Computed values

Task: estimate the DFT (r2SCAN) result for B8 BaO.
Answer: unit cell volume 82.10 Å³ and number of atoms in the cell 4

Task: estimate the DFT (LDA) result for AlN2Sc in Imma.
Answer: unit cell volume 308.3 Å³, number of formula units Z 8 and volume per atom 9.634 Å³